Simulation summary

We ran r2SCAN on the (110) surface plane of RuNb2Ta2 in I4/mmm, tetragonal (9.0-Å-thick slab) and found that its γ_surf is 2.59 J/m^2.
When the (11-2) surface plane of Pt2TaS4 in C2/m, monoclinic is calculated with r²SCAN+rVV10 (remark: perhaps lowered by a distortion), the γ_surf is 0.24 J/m^2.
We ran r²SCAN+SOC on the (100) surface plane of AuCuCs2Cl6 in I4/mmm, tetragonal (7.1-Å-thick slab) and found that its γ_surf is 0.15 J/m^2.
We ran r²SCAN+rVV10 on the (0001) surface plane of In2Bi2Te5 in P-3m1, trigonal and found that its γ_surf is 0.17 J/m^2.
When the (110) surface of RuBe3 in I4/mmm is calculated with r2SCAN, the γ_surf is 2.51 J/m^2.
We ran r2SCAN on the (213) surface of α-Ta5Si3 in I4/mcm and found that its γ_surf is 2.45 J/m^2.
When the (11-20) surface of YInSn in P3m1 (6.9 Å film) is calculated with vdW-DF-cx (remark: doubtful: it includes the strain energy of another functional's geometry), the γ_surf is 0.93 J/m^2.
We ran r²SCAN+rVV10 on the (01-11) surface plane of K8CsBr in P3m1, trigonal and found that its γ_surf is 0.15 J/m^2.